Simulation summary

Calculations on rock-salt RbI with DFT-PBEsol yield a cell volume of 389.0 Å³ and a number of atoms in the cell of 8.

With DFT (r2SCAN), we obtain for Fe5Co2 (space group I4/mmm) a unit cell volume (14 atoms) of 160.9 Å³.

Calculations on platinum zinc nitride (Pt6Zn2N) (space group P4/mmm, No. 123) with SG4 yield a unit cell volume of 127.9 Å³ and a number of formula units Z of 1.

Calculations on Ir3Pt intermetallic (space group Pm-3m, No. 221) with DFT (r2SCAN) yield a unit cell volume of 57.83 Å³, a number of formula units Z of 1 and a volume per atom of 14.46 Å³.

With GFN1-xTB (tight binding), we obtain for Ga3InPAs3 (space group Amm2, No. 38) a unit cell volume of 383.4 Å³ and a number of formula units Z of 2.

With MACE-MPA-0 (machine-learned potential), we obtain for CdSnCu2O4 (space group Pmm2) a conventional cell volume (8 atoms) of 127.6 Å³.

With DFT (r2SCAN), we obtain for potassium ruthenium tungsten oxide (KRuWO6) (space group Pmmm, No. 47) a cell volume V of 112.7 Å³ and a number of formula units Z of 1.

With rVV10, we obtain for CF3I (space group Cmce) (remark: doubtful: this method may have relaxed the cell to another structure than the given one) a unit cell volume of 792.0 Å³, a number of formula units Z of 8 and a volume per atom of 19.80 Å³.

With DFT-PBEsol, we obtain for Cu3InSb (space group P-6m2) a volume of the unit cell of 85.15 Å³ and a number of formula units Z of 1.

With RPBE, we obtain for indium scandium nitride (InScN2) (space group P3m1, No. 156) a unit cell volume (4 atoms) of 62.63 Å³.

With r2SCAN+SOC, we obtain for TiV2Ga4 intermetallic (space group I4/mmm, No. 139) a unit cell volume (14 atoms) of 205.2 Å³ and a volume per atom of 14.66 Å³.

Calculations on TiSi3C4 (space group P3m1, No. 156) with PET-OMAD-S (machine-learned potential) yield a unit cell volume (Z = 1) of 87.93 Å³.

Calculations on Pb4SeS2 (space group C2/m, No. 12) with DFT-PBEsol yield a cell volume V of 759.3 Å³, a number of formula units Z of 4 and a volume per atom of 27.12 Å³.

Calculations on cubic BN with rSCAN yield a unit-cell volume of 46.86 Å³ and a number of formula units Z of 4.

Calculations on Sr6AsPSb2 (space group Pmm2, No. 25) with PET-MAD-S 1.6+D3(BJ) (machine-learned potential) yield a volume of the conventional unit cell of 342.9 Å³ and a number of formula units Z of 1.

Calculations on SnSiO4 (space group Cmmm, No. 65) with MS2 yield a unit cell volume of 119.1 Å³ and a number of atoms in the cell of 12.

Calculations on yttrium manganese oxide (YMn2O4) (space group C2/c, No. 15) with DFT-PBE (remark: not the ground state) yield a unit cell volume (Z = 4) of 368.2 Å³ and a volume per atom of 13.15 Å³.

Calculations on MgLaAuGa intermetallic (space group F-43m, No. 216) with MS-PBEl yield a volume of the unit cell of 362.1 Å³ and a number of atoms in the cell of 16.

Calculations on PrPt intermetallic (space group Pnma, No. 62) with DFT (r2SCAN) yield a cell volume (Z = 4) of 197.0 Å³ and a volume per atom of 24.63 Å³.

Calculations on lithium aluminum oxide (LiAlO2) (space group I-42d, No. 122) with N12 yield a unit cell volume (Z = 4) of 158.9 Å³.

With hybrid DFT (HSE06), we obtain for Mo2C (space group I4/mcm) a unit-cell volume (Z = 4) of 138.0 Å³.

With DFT (r2SCAN), we obtain for Li2CoOSe (space group Pmma) a unit cell volume (10 atoms) of 122.4 Å³.

Calculations on Mo (space group Im-3m, No. 229) with PET-OMAD-S (machine-learned potential) yield a cell volume of 30.66 Å³ and a number of atoms in the cell of 2.

With PET-OMAD-S (machine-learned potential), we obtain for calcium scandium silver telluride (CaScAgTe3) (space group Cmcm, No. 63) a unit cell volume (24 atoms) of 639.1 Å³.

With PET-OMat-S (machine-learned potential), we obtain for Hf8C5N (space group C222, No. 21) a cell volume V of 394.9 Å³ and a number of atoms in the cell of 28.

Calculations on Ti2NiCu intermetallic (space group P4/mmm, No. 123) with PET-OMat-S (machine-learned potential) yield a unit cell volume of 56.13 Å³ and a number of formula units Z of 1.

With rVV10, we obtain for PbSiSb2 (space group R3m, No. 160) a volume of the unit cell (hexagonal axes, Z = 3) of 435.9 Å³.

Calculations on ScTc intermetallic (space group Pmma, No. 51) with DFT (r2SCAN) yield a volume of the conventional unit cell (4 atoms) of 68.60 Å³.

With rev-vdW-DF2, we obtain for Mg2AlGaS5 (space group C2/m) a cell volume of 721.1 Å³ and a number of atoms in the cell of 36.

With DFT-PBEsol, we obtain for K7CN2 (space group C2/m, No. 12) a volume of the conventional unit cell (40 atoms) of 1866 Å³.

With SG4, we obtain for Sn3Si2Ge2C3 (space group Cm, No. 8) a unit cell volume (20 atoms) of 335.2 Å³.

With DFT (r2SCAN), we obtain for Fe2CaSiP (space group I4mm, No. 107) a volume of the unit cell of 145.6 Å³ and a number of formula units Z of 2.